We ran PET-OMAD-S (machine-learned potential) on YPt2Cu (I4/mmm) and found that its lowest zone-centre optic mode frequency (negative when imaginary) is 95.55 cm⁻¹.